First-principles data

Within r²SCAN+U+rVV10, BaCa$_{2}$MnCl$_{8}$ (P2/m, no. 10) is found to have a magnetisation μ$_{0M}$ of 0.17 T. Within r²SCAN+rVV10, Co$_{2}$FeSi(110) [Fm$\bar{3}$m] grown on CoSi$_{2}$(110) [Fm$\bar{3}$m] is found to have a separation work of 3.73 J/m^2, a shortest distance across the interface of 2.41 Å and a work function of Co$_{2}$FeSi minus that of CoSi$_{2}$ of 0.0597 eV. K$_{4}$PdO$_{4}$ (I4/m, no. 87) was studied in DFT-r2SCAN, where its magnetisation μ$_{0M}$ equals 0.14 T and its electron spin polarisation at ε$_{F}$ equals -100 %. ULi2NaCl6 (R3) was studied in r²SCAN+U shifted to the HSE06 gap, where its energy at which direct absorption first reaches 1 per micrometre equals 3.48 eV, its theoretical offset of the absorption onset above the band gap equals 0.01 eV, its energy at which direct absorption first reaches 10 per micrometre equals 3.77 eV, its direct-transition absorption coefficient α(589 nm) equals 0.00 per μm and its η$_{max}$ of an ideal 0.5 μm thick solar cell (direct transitions only) equals 1.3 %. The (111) surface of padmaite (BiPdSe) (half a plane of Se termination above Bi) was studied in DFT-r2SCAN, where its WF equals 4.78 eV. CaCu$_{2}$O$_{4}$ (Pmna, no. 53) was studied in DFT-r2SCAN, where its bulk-to-shear modulus ratio equals 2.26, its longitudinal sound velocity v$_{L}$ equals 5.63 km s⁻¹, its transverse elastic wave velocity v$_{t}$ equals 2.97 km s⁻¹, its average elastic wave velocity v$_{m}$ equals 3.32 km s⁻¹, its Debye characteristic temperature equals 429 K and its minimum lattice thermal conductivity equals 1.2 W/(m K). Fr$_{2}$KGdAt$_{6}$ (Fm$\bar{3}$m, no. 225) was studied in r²SCAN+rVV10, where its energy above the hull (EAH) equals 45 meV per atom, its density ρ equals 5.91 g cm⁻³ and its SOC-corrected formation energy equals -1.301 eV/atom. the NiSi/a-Al$_{2}$O$_{3}$ interface was studied in r²SCAN with HSE06 band edges (remark: a learned potential made the glass; doubtful), where its barrier height Φ$_{Bp}$ equals 3.949 eV. Within DFT-r2SCAN, Sc5Co4Sn (P4/mmm) (remark: doubtful: it relaxed to a cell whose proportions differ from the given one's by over 8%; without LO-TO splitting) is found to have a highest Γ-point phonon frequency of 302 cm^-1. Within DFT-HSE06, BaZn$_{3}$O$_{4}$ (P2$_{1}$/m, no. 11) is found to have a theoretical E$_{gap}$ of 3.30 eV. Ba3Cu2O5 (Immm) was studied in DFT-r2SCAN, where its mean-field ordering temperature equals 401 K, its Curie–Weiss temperature equals -305 K, its width of the magnon spectrum equals 396 meV and its highest magnon speed equals 250 km s⁻¹. Co$_{4}$PdPt$_{4}$ (I4/mmm, no. 139) was studied in DFT-r2SCAN, where its N(E$_{F}$) equals 0.72 per eV per atom. Within DFT-HSE06, C$_{15}$H$_{8}$N$_{2}$OS (P2$_{1}$, no. 4) is found to have a theoretical E$_{gap}$ of 2.63 eV. Within r²SCAN+rVV10, Ga$_{2}$ZrF$_{6}$ (C2/m, no. 12) (remark: has imaginary modes) is found to have a wavenumber of the most imaginary phonon mode of -41 cm^-1, a phonon cutoff frequency of 616 cm^-1 and a zone-center wavenumber ν$_{LO}$ of the highest longitudinal mode of 616 cm^-1. Pb3(B3O7)(NO3) (Pnma) was studied in vdW-DF2, where its theoretical direct band gap equals 2.95 eV. amorphous Ti70Te30 oxide was studied in r²SCAN+rVV10 (remark: a learned potential made the glass), where its density ρ equals 4.482 g cm⁻³, its elastic modulus equals 79.173 GPa, its average coordination number of the cations equals 5.065, its avg. bond length equals 1.935 Å and its ΔE$_{form}$ equals -2.623 eV/atom. TiRu/ZnO(0001) was studied in DFT-r2SCAN, where its interface energy equals -0.87 J/m^2. Ba$_{2}$Ca$_{2}$Sb$_{2}$Se (I4/mmm, no. 139) was studied in r²SCAN+rVV10, where its energy above the hull (EAH) equals 75 meV per atom, its atomization energy per atom equals 3.98 eV/atom, its density ρ equals 4.38 g cm⁻³ and its SOC-corrected formation energy equals -1.524 eV/atom. LiCd$_{2}$GaTe$_{4}$ (I$\bar{4}$2m, no. 121) was studied in LAK (remark: doubtful: it includes the strain energy of another functional's geometry), where its E$_{f}$ equals -0.67 eV/atom. A (100) film of CaZnGa3 (about 8 Å thick, with Eu for the outermost Ca) was studied in DFT-HSE06, where its DOS within ~0.2 eV of E$_{F}$ equals 0.352 states/eV per atom, its spin polarisation in the vicinity of the Fermi level equals -14.11 % and its largest local spin magnetic moment μ$_{spin}$ equals 7.015 μ_B. Electrons in SrGa$_{2}$S$_{4}$ (Cccm, no. 66) was studied in r²SCAN+SOC, where its Seebeck coefficient S at T = 300 K and doping concentration 1e+18 cm⁻³ equals -400 μV K⁻¹, its Seebeck coefficient S at T = 300 K and doping concentration 1e+19 cm⁻³ equals -211 μV K⁻¹, its Seebeck coefficient S at T = 300 K and doping concentration 1e+20 cm⁻³ equals -77 μV K⁻¹ and its Seebeck coefficient S at T = 300 K and doping concentration 1e+21 cm⁻³ equals -27 μV K⁻¹. Within r²SCAN+U+rVV10, MnFe$_{2}$I$_{8}$ (C2/m, no. 12) is found to have an energy above the hull (EAH) of 77 meV per atom, a density ρ of 4.69 g cm⁻³ and a SOC-corrected formation energy of -0.380 eV/atom. VMo$_{2}$Cr (Fm$\bar{3}$m, no. 225) was studied in DFT-r2SCAN, where its real part of the dielectric constant at a wavelength of 633 nm equals 2.3 and its optical dielectric constant (imaginary part, 633 nm) equals 33. Within r²SCAN+rVV10 shifted to the HSE06 gap, C$_{14}$H$_{14}$CdN$_{2}$O$_{5}$S$_{2}$ (C2/c, no. 15) is found to have an energy at which direct absorption first reaches 1 per micrometre of 4.26 eV, a theoretical offset of the absorption onset above the band gap of 0.10 eV, an energy at which direct absorption first reaches 10 per micrometre of 4.37 eV, a direct-transition absorption coefficient α(589 nm) of 0.00 per μm and a η$_{max}$ of an ideal 0.5 μm thick solar cell (direct transitions only) of 0.0 %. Cs$_{2}$AmCl$_{8}$ (C2/m, no. 12) was studied in r²SCAN+rVV10, where its energy offset ΔE to the next same-spin valence band equals 0.19 eV. SmK3As2S8 (C2/c) was studied in r²SCAN+D4, where its lattice parameter a equals 10.391 Å, its b-axis lattice constant equals 18.739 Å, its c-axis length equals 8.804 Å and its angle between the a and c axes equals 116.69 degrees. Within r²SCAN+rVV10, a-N$_{36}$B$_{35}$Si$_{29}$ (density 2.561 g/cm³) (remark: a learned potential made the glass) is found to have a Cahill minimum lattice thermal conductivity at 300 K of 1.5 W/(m K), a κ$_{min}$ (Cahill-Pohl, high-T limit) of 2.2 W/(m K), a longitudinal acoustic (LA) sound velocity v$_{LA}$ of 9.37 km s⁻¹ and a shear-wave velocity V$_{S}$ of 5.26 km s⁻¹. BaSn$_{2}$O$_{3}$ (C2/c, no. 15) (sheared by +0.75% between the [001] and [010] axes) was studied in DFT-PBEsol, where its lowest optical-branch frequency at the BZ center (negative for an imaginary mode) equals 41.04 cm^-1, its ε$_{∞}$ (isotropic average) equals 6.203 and its isotropically averaged refractive index n(λ → ∞) equals 2.491. MoRhPdPt (P4mm, no. 99) was studied in DFT-r2SCAN, where its molybdenum 4d density of states at the Fermi energy per eV per molybdenum atom equals 0.84, its rhodium 4d density of states at the Fermi energy per eV per rhodium atom equals 0.77, its palladium 4d density of states at the Fermi energy per eV per palladium atom equals 0.59 and its platinum 5d density of states at the Fermi energy per eV per platinum atom equals 0.48. Rb$_{8}$AuIn$_{11}$ (R$\bar{3}$c, no. 167) was studied in DD-r²SCANH with r²SCAN's spin-orbit coupling, where its theoretical E$_{gap}$ equals 1.09 eV. Within WC, LaCuAuGaGe (Imm2, no. 44) (SL with (m, n) = (1, 1)) is found to have a DOS within ~0.4 eV of E$_{F}$ of 0.377 states/eV per atom. Ac$_{2}$N$_{2}$Se (C2/c, no. 15) was studied in DFT-r2SCAN, where its m*$_{DOS}$ (electrons) equals 0.42 mₑ, its conduction band effective density of states N$_{c}$ at 300 K equals 6.9e+18 cm⁻³, its energy separation to the next conduction band equals 1.04 eV, its hole mass equals 0.80 mₑ, its DOS effective mass m*$_{DOS}$ (holes) equals 2.7 mₑ and its hole effective density of states (Nv) at 300 K equals 1.1e+20 cm⁻³.